compound & space group & method & remark & result \\
\hline
delta′-Ti$_2$N & I4$_1$/amd & TM & - & volume of the unit cell (12 atoms) 150.7 Å³ \\
Au2Ag6Sb & Immm & DFT-HSE06 & - & volume of the unit cell 333.7 Å³; number of formula units Z 2 \\
Sn$_8$Rh$_4$LaCa$_3$ & Cm & DFT-HSE06 & - & volume of the unit cell 715.1 Å³; number of atoms in the cell 32 \\
OF$_2$ & I4$_1$/amd & r2SCAN+D3(BJ) & doubtful: two programs disagree under rVV10 & volume of the unit cell (Z = 8) 395.3 Å³ \\